With N12, we obtain for Ni2ZnGe [P4/mmm, no. 123] a conventional cell volume of 47.09 Å³ and a number of atoms in the cell of 4.
Calculations on T2-Ta5SiB2 [I4/mcm] with r²SCAN yield a volume of the unit cell of 446.1 Å³, a number of formula units Z of 4 and a volume per atom of 13.94 Å³.
With r2SCAN+U, we obtain for Sr2CoGaO5 [P1, no. 1] a cell volume V of 238.5 Å³, a number of formula units Z of 2 and a volume per atom of 13.25 Å³.
With AM05, we obtain for Ag3Sb [P-6m2, no. 187] a conventional cell volume (Z = 1) of 76.79 Å³.
Calculations on Cd2SeSO8 [Amm2, no. 38] with PBEsol yield a cell volume of 328.7 Å³ and a number of formula units Z of 2.
Calculations on Ga4PAs2Sb [I-4] with LC-ωPBE yield a volume of the unit cell of 357.3 Å³ and a number of formula units Z of 2.
With PBEsol, we obtain for monoclinic wolframite-type CuWO4 [P2/c] (remark: not the ground state) a volume of the unit cell of 128.3 Å³ and a number of atoms in the cell of 12.
Calculations on Ti [Fm-3m, no. 225] with PBE yield a volume of the unit cell (4 atoms) of 69.15 Å³.
With MACE-MPA-0 (machine-learned potential), we obtain for LaLuCu2O5 [Cm] a unit cell volume of 235.8 Å³ and a number of atoms in the cell of 18.
Calculations on AlPt2In [Pmm2, no. 25] with r²SCAN yield a unit cell volume (4 atoms) of 73.72 Å³.
With r²SCAN, we obtain for Cr2Pd5Pt5 [C2/m, no. 12] a conventional cell volume (24 atoms) of 355.9 Å³ and a volume per atom of 14.83 Å³.
Calculations on MgRhCu2 [I-4m2, no. 119] with r²SCAN yield a volume of the conventional unit cell of 106.3 Å³ and a number of atoms in the cell of 8.
With PBE, we obtain for Pb2HfSnO6 [I4/m] a unit cell volume of 280.8 Å³ and a number of formula units Z of 2.
Calculations on LiTiCl4 [I-4m2, no. 119] with r2SCAN+rVV10 yield a unit-cell volume of 257.5 Å³ and a number of formula units Z of 2.
Calculations on CsIBr2 [R-3m, no. 166] with r²SCAN yield a unit cell volume (hexagonal axes, Z = 3) of 489.3 Å³.
Calculations on In4NP3 [P3m1, no. 156] with MACE-MPA-0 (machine-learned potential) yield a unit cell volume (8 atoms) of 189.8 Å³.
With r²SCAN, we obtain for Pd3Tl2S2 [R-3m, no. 166] a unit cell volume (hexagonal axes, 21 atoms) of 424.4 Å³.
With r²SCAN, we obtain for Mg3ZnSe4 [Cmmm, no. 65] a unit cell volume of 320.3 Å³ and a number of formula units Z of 2.
With r²SCAN, we obtain for SrCu2In3 [P6/mmm, no. 191] a unit cell volume (Z = 1) of 131.9 Å³ and a volume per atom of 21.99 Å³.
With PET-OMat-S (machine-learned potential), we obtain for SrAuP [P63/mmc] a cell volume of 141.7 Å³, a number of atoms in the cell of 6 and a volume per atom of 23.62 Å³.
Calculations on Na2H2ClF3 [Pm, no. 6] with r²SCAN yield a conventional cell volume of 112.5 Å³, a number of formula units Z of 1 and a volume per atom of 14.06 Å³.
Calculations on SO3I3Cl [P2_1, no. 4] with HSE06+D3 yield a volume of the unit cell (Z = 2) of 435.7 Å³.
With PET-OMat-S (machine-learned potential), we obtain for Cd2HgMgS4 [Pmm2] a unit-cell volume of 204.2 Å³ and a number of formula units Z of 1.
Calculations on LiTmF4 [P21/m] with r²SCAN yield a conventional cell volume of 128.4 Å³, a number of formula units Z of 2 and a volume per atom of 10.70 Å³.